MACE-MPA-0 (machine-learned potential) predicts that monoclinic EuCa₃Ge₂As₄ in Cm has a cell volume (Z = 2) of 499.6 Å³ and a volume per atom of 24.98 Å³.
r2SCAN+rVV10 predicts that monoclinic potassium tantalum telluride (KTa₂Te₄) in C2/m has a conventional cell volume (14 atoms) of 412.7 Å³.
DFT (r2SCAN) predicts that RbNbWO6 in P3 has a unit cell volume of 452.0 Å³, a number of formula units Z of 3 and a volume per atom of 16.74 Å³.
DFT (r2SCAN) gives tetragonal Mg-Pd-In compound MgPd₅In₂ in I4/mmm a unit cell volume of 261.8 Å³ and a number of formula units Z of 2.
PET-MAD-S 1.6 (machine-learned potential) predicts that monoclinic tantalum vanadium sulfide (TaVS₅) in C2/m has a volume of the conventional unit cell of 774.9 Å³ and a number of atoms in the cell of 28.
DFT-PBEsol gives rhombohedral Sr-Mg-In compound Sr₄MgIn₃ in R-3m a volume of the conventional unit cell (hexagonal axes) of 780.9 Å³ and a number of atoms in the cell of 24.
SCAN gives LaPb3 in Pm-3m a cell volume V (4 atoms) of 119.0 Å³ and a volume per atom of 29.74 Å³.
PET-OMAD-S (machine-learned potential) gives tetragonal B₂SbAs in P-4m2 a cell volume (Z = 1) of 62.58 Å³.
r2SCAN+rVV10 predicts that rhombohedral cesium indium oxide (CsInO₂) in R-3m has a unit cell volume (hexagonal axes) of 200.9 Å³, a number of atoms in the cell of 12 and a volume per atom of 16.74 Å³.
hybrid DFT (HSE06) gives tetragonal indium aluminum antimonide (In₃Al₂Sb₅) in I-4m2 a volume of the conventional unit cell of 653.3 Å³ and a number of atoms in the cell of 20.
DFT-PBEsol gives rhombohedral sodium iron ruthenium sulfide (Na₂FeRuS₆) in R-3 a cell volume V (hexagonal axes, 30 atoms) of 509.5 Å³.
mBEEF gives antiperovskite InTi₃N a unit cell volume (5 atoms) of 72.49 Å³.
r2SCAN+U predicts that Li4Fe7O12 in C2/m has a unit cell volume (46 atoms) of 447.6 Å³ and a volume per atom of 9.730 Å³.
HSEsol predicts that CsNa5Te3 in P42/mnm has a unit cell volume of 1330 Å³ and a number of atoms in the cell of 36.
rVV10 gives GeSi2O6 in C2 a cell volume (Z = 2) of 233.2 Å³ and a volume per atom of 12.95 Å³.
DFT (r2SCAN) predicts that orthorhombic La-Zn-Ga compound LaZnGa in Imma has a conventional cell volume (Z = 4) of 254.0 Å³ and a volume per atom of 21.17 Å³.